Simulation summary

## Mg₂SbSe in R-3m
r2SCAN meta-GGA results
absorption cross section per unit volume of a small sphere in water from 400 to 700 nm: 26 μm²/μm³
absorption cross section per unit volume of a small sphere in water from 700 to 1350 nm: 7.0 μm²/μm³

## defect chalcopyrite mercury thiogallate in I-4
r2SCAN meta-GGA results
energy above hull (E_hull): 0.0 meV atom⁻¹
cohesive energy per atom: 3.24 eV atom⁻¹
ρ: 4.85 g cm⁻³
SOC-corrected formation energy: -0.681 eV atom⁻¹
measured: density = 4.95 g/cm³ (chalcopyrite type)

## La5Ta2O12 in C2/m
HSE06 hybrid DFT results
calculated minimum direct band gap: 1.69 eV

## AlGaMgTe₃Se in P1, electron carriers
HSE06 + SOC results
maximum PF/τ at 300 K with a Seebeck coefficient of at least 100 μV/K in magnitude: 4.0 ×10¹⁰ W/(m K² s)
maximum PF/τ at 600 K with a Seebeck coefficient of at least 100 μV/K in magnitude: 16 ×10¹⁰ W/(m K² s)

## TiAg₃Br₂F₆ in C2/m
r2SCAN meta-GGA results
average net Bader charge per Ag atom: 0.78 e
average net Bader charge per Ti atom: 2.54 e
average net Bader charge per Br atom: -0.31 e
average net Bader charge per F atom: -0.71 e

## PdV₄ in Fmmm, at a pressure of 12 GPa
r2SCAN-L results
volume per atom: 13.0 A^3/atom

## CdFe2I2Br6 in P-3
r2SCAN + SOC results
magnetocrystalline anisotropy coefficient: -3.00 MJ/m³
magnetocrystalline anisotropy energy: -3.6 meV per magnetic atom

## SnGe₈ in P-3, (11-21) slab
r2SCAN+rVV10 results
E_surf: 1.22 J/m^2